{"formula": "AlIr4", "sg": "#87", "xc": "r2SCAN meta-GGA", "450 nm reflectance [%]": 67, "550 nm reflectance [%]": 67, "633 nm reflectance [%]": 67, "650 nm reflectance [%]": 68}